Computed values

Compound, Symmetry, Theory, Result
Ti4GeSi7, P-1, r2SCAN, energy above the ground-state hull 21 meV per atom; cohesive energy 5.13 eV per atom; total DOS at the Fermi energy 0.23 per eV per atom; Sommerfeld parameter γ from the bare DOS at E_F 6.5 mJ/(mol K²); volumetric mass density 4.42 g cm⁻³
Cu8Sn, "I4/mmm, no. 139", r2SCAN, energy above the ground-state hull 39 meV per atom; cohesive energy 3.79 eV per atom; total DOS at the Fermi energy 0.29 per eV per atom; Sommerfeld parameter γ from the bare DOS at E_F 6.03 mJ/(mol K²); volumetric mass density 9.19 g cm⁻³; formation energy with SOC 0.040 eV per atom
GaMgRu, "Cmcm, no. 63", r2SCAN, energy above the ground-state hull 30 meV per atom; cohesive energy 3.88 eV per atom; total DOS at the Fermi energy 0.36 per eV per atom; Sommerfeld parameter γ from the bare DOS at E_F 2.55 mJ/(mol K²); volumetric mass density 6.88 g cm⁻³
CuMnNi2, "I-4m2, no. 119", r2SCAN, energy above the ground-state hull 77 meV per atom; cohesive energy 4.21 eV per atom; total DOS at the Fermi energy 0.83 per eV per atom; Sommerfeld parameter γ from the bare DOS at E_F 7.84 mJ/(mol K²); volumetric mass density 8.57 g cm⁻³
Sc4C2SbSe, P-6m2, r2SCAN, energy above the ground-state hull 3 meV per atom; cohesive energy 5.68 eV per atom; total DOS at the Fermi energy 0.17 per eV per atom; Sommerfeld parameter γ from the bare DOS at E_F 3.28 mJ/(mol K²); volumetric mass density 4.88 g cm⁻³; formation energy with SOC -1.130 eV per atom
Mg4PtSn3, "P4/mmm, no. 123", r2SCAN, energy above the ground-state hull 137 meV per atom; cohesive energy 3.07 eV per atom; total DOS at the Fermi energy 0.38 per eV per atom; Sommerfeld parameter γ from the bare DOS at E_F 7.20 mJ/(mol K²); volumetric mass density 6.31 g cm⁻³; formation energy with SOC -0.272 eV per atom
TaVRh2, P4/mmm, r2SCAN, energy above the ground-state hull 58 meV per atom; cohesive energy 6.35 eV per atom; total DOS at the Fermi energy 0.53 per eV per atom; Sommerfeld parameter γ from the bare DOS at E_F 5.04 mJ/(mol K²); volumetric mass density 12.46 g cm⁻³; formation energy with SOC -0.468 eV per atom
TaVFe, Imma, r2SCAN, energy above the ground-state hull 20 meV per atom; cohesive energy 5.89 eV per atom; total DOS at the Fermi energy 0.81 per eV per atom; Sommerfeld parameter γ from the bare DOS at E_F 5.73 mJ/(mol K²); volumetric mass density 11.34 g cm⁻³; formation energy with SOC -0.127 eV per atom